Calculated properties

When InPt4Sm (F-43m, cubic) is calculated with DFT-r2SCAN, the ε_2 at 3 eV excluding the intraband (Drude) term is 14 and the ε_2 at 5 eV excluding the intraband (Drude) term is 7.2.

We ran DFT-r2SCAN on SnZr2SiTe2 (P-4m2, tetragonal) and found that its ε_2 at 0.5 eV excluding the intraband (Drude) term is 28, its ε_2 at 0.75 eV excluding the intraband (Drude) term is 8.2, its ε_2 at 1 eV excluding the intraband (Drude) term is 13, its ε_2 at 1.25 eV excluding the intraband (Drude) term is 14, its ε_2 at 1.5 eV excluding the intraband (Drude) term is 18 and its ε_2 at 2 eV excluding the intraband (Drude) term is 17.